Computed values

Ga$_2$NAs (Pmn2$_1$, no. 31); DFT (r2SCAN); unit cell volume (Z = 2): 130.5 Å³
Ag$_2$ZrWO$_6$ (R3, no. 146); DFT (r2SCAN); unit cell volume (hexagonal axes): 411.1 Å³; number of atoms in the cell: 30; volume per atom: 13.70 Å³
Y$_{16}$Al$_{15}$MoO$_{48}$ (P$\bar{1}$, no. 2); r2SCAN0; unit cell volume (Z = 1): 812.0 Å³
CaNb$_3$O$_6$ (Immm, no. 71); r2SCAN+rVV10; unit cell volume (Z = 4): 483.6 Å³
In2TeSSe (Cc); PBEsol+D3(BJ) (remark: doubtful: it relaxed to a cell whose proportions differ from the given one's by over 8%); unit cell volume: 612.6 Å³; number of atoms in the cell: 20
CsCdBr$_3$ (P6$_3$/mmc, no. 194); DFT (PBE); unit cell volume (10 atoms): 375.6 Å³
Rb$_2$KNpF$_6$ (P2$_1$/c, no. 14); DFT (r2SCAN); unit cell volume (Z = 2): 420.0 Å³
TiNiGe (Pnma); DFT (r2SCAN); unit cell volume: 164.7 Å³; number of atoms in the cell: 12; volume per atom: 13.73 Å³
PbPr2S4 (I-42d); r2SCAN+rVV10; unit cell volume: 659.4 Å³; number of atoms in the cell: 28
Ti$_6$C$_3$S$_2$ (C2/m, no. 12); DFT (PBEsol); unit cell volume (Z = 2): 282.0 Å³
Rb$_2$Zn$_2$O$_3$ (C2/m, no. 12); DFT (r2SCAN); unit cell volume: 229.5 Å³; number of atoms in the cell: 14; volume per atom: 16.39 Å³
Zr$_4$GaSi (I422, no. 97); DFT (PBEsol); unit cell volume: 231.2 Å³; number of atoms in the cell: 12; volume per atom: 19.27 Å³
HfZrCo$_2$Cd (C2, no. 5); PET-OMat-S (machine-learned potential); unit cell volume (Z = 2): 169.3 Å³; volume per atom: 16.93 Å³
LiPdAl$_2$ (Fm$\bar{3}$m, no. 225); DFT (PBEsol); unit cell volume: 221.1 Å³; number of formula units Z: 4
MnW$_{17}$Se$_{36}$ (Amm2, no. 38); r2SCAN+rVV10; unit cell volume (108 atoms): 2230 Å³; volume per atom: 20.65 Å³
CaCN$_2$ (R$\bar{3}$m, no. 166); DFT (r2SCAN); unit cell volume (hexagonal axes): 174.8 Å³; number of atoms in the cell: 12
Sn$_2$CGe (R3m, no. 160); DFT (PBEsol); unit cell volume (hexagonal axes): 261.3 Å³; number of atoms in the cell: 12
Zn$_2$InPN$_4$ (Pmn2$_1$, no. 31); hybrid DFT (HSE06); unit cell volume (16 atoms): 184.2 Å³
WSe$_3$ (Pm$\bar{3}$m, no. 221); SOGGA11; unit cell volume: 120.8 Å³; number of formula units Z: 1; volume per atom: 30.21 Å³
VO (P2/c, no. 13); r2SCAN+U; unit cell volume (28 atoms): 279.7 Å³
P$_2$SSe$_2$ (R$\bar{3}$m, no. 166); DFT-LDA; unit cell volume (hexagonal axes, Z = 3): 288.5 Å³
SrTaIr (P4/nmm, no. 129); DFT (r2SCAN); unit cell volume (Z = 2): 154.2 Å³
MnAl$_2$S$_2$Se$_2$ (P1, no. 1); DFT (PBEsol); unit cell volume: 157.7 Å³; number of formula units Z: 1; volume per atom: 22.52 Å³
HfRuPdGa (I$\bar{4}$m2, no. 119); r2SCAN+rVV10; unit cell volume: 123.4 Å³; number of atoms in the cell: 8; volume per atom: 15.42 Å³